DFT results

r²SCAN run on MgZrZn3 (Cmcm) finished: cell volume (20 atoms) = 346.2 Å³
WC run on KIBr2 (P6_3/mmc, no. 194) finished: unit cell volume = 392.0 Å³, number of formula units Z = 2